Calculated properties

intermetallic TbMg2 [P6_3/mmc, No. 194] was studied in r2SCAN, where its unit cell volume equals 311.8 Å³, its number of formula units Z equals 4 and its volume per atom equals 25.98 Å³.